DFT results

According to r²SCAN, CaY2O2 (space group I4/mmm, No. 139) has a volume of the conventional unit cell (Z = 2) of 263.2 Å³.
At the MACE-MPA-0 (machine-learned potential) level, NbSiAs (space group P4/nmm) shows a volume of the conventional unit cell (6 atoms) of 98.64 Å³ and a volume per atom of 16.44 Å³.
According to PET-OMat-S (machine-learned potential), PdNi3 (space group Cmmm) has a unit-cell volume (8 atoms) of 96.40 Å³.
According to r2SCAN+rVV10, VWN3 (space group Pca21) has a cell volume (Z = 4) of 204.0 Å³.
According to r²SCAN, MnFe3Pd5 (space group C2, No. 5) has a volume of the conventional unit cell of 254.3 Å³ and a number of formula units Z of 2.
At the r²SCAN level, RbMgHfF7 (space group Cmcm, No. 63) shows a cell volume (Z = 4) of 562.8 Å³.
At the rVV10 level, Si2STe3 (space group Cm, No. 8) shows a unit cell volume (12 atoms) of 394.2 Å³.
At the PBE level, InBP2 (space group R3m, No. 160) shows a unit-cell volume (hexagonal axes) of 222.3 Å³, a number of formula units Z of 3 and a volume per atom of 18.52 Å³.
According to r²SCAN, tetragonal potassium azide (space group I4/mcm, No. 140) has a volume of the unit cell of 261.1 Å³ and a number of atoms in the cell of 16.
At the PBE level, SnSiGe2 (space group Cm, No. 8) shows a volume of the unit cell of 619.1 Å³ and a number of atoms in the cell of 24.
At the HSE06 level, NaBi3O4I2 (space group Cm, No. 8) shows a unit cell volume of 432.8 Å³ and a number of atoms in the cell of 20.
At the SevenNet-0 (machine-learned potential) level, HfW3C2 (space group P63/mmc, No. 194) shows a cell volume V (Z = 2) of 165.2 Å³ and a volume per atom of 13.77 Å³.
According to PET-OMAD-S (machine-learned potential), Hf2GaC (space group P63/mmc, No. 194) has a cell volume V (Z = 2) of 127.5 Å³ and a volume per atom of 15.94 Å³.
At the r²SCAN level, PbN3Cl (space group P21/m, No. 11) shows a volume of the conventional unit cell (10 atoms) of 171.3 Å³.
At the r²SCAN level, PtZn4Tl6S4 (space group P3m1, No. 156) shows a cell volume V of 359.4 Å³ and a number of atoms in the cell of 15.
According to r²SCAN, TlPS3 (space group Immm, No. 71) has a volume of the conventional unit cell (20 atoms) of 511.8 Å³.